Q: What does r2SCAN+rVV10 with HSE06 band edges give for ML SnSe/NiSi₂(111) (remark: the sheet didn't stay whole; this method failed a lab check: a barrier's change between two contacts, against spectra)?
A: The electron barrier is 0.862 eV and the hole barrier is 0.683 eV.

Q: What does r2SCAN+rVV10 with HSE06 band edges give for P63/mmc Ti3SiC2(0001) on P-3m1 CaMg2N2(0001) (remark: this method failed a lab check: a barrier's change between two metals on one substrate)?
A: The electron barrier is 0.75 eV and the hole barrier is 2.56 eV.

Task: estimate the r2SCAN+rVV10 with HSE06 band edges result for Cmcm TiSi2(010) on F-43m BeS(110) (remark: this method failed a lab check: a barrier's change between two metals on one substrate).
Answer: electron barrier 1.50 eV and hole barrier 2.58 eV

Task: estimate the r2SCAN with HSE06 band edges result for ZnO(0001) with a WP₂ overlayer (remark: this method failed its lab check).
Answer: electron barrier 0.19 eV and hole barrier 2.30 eV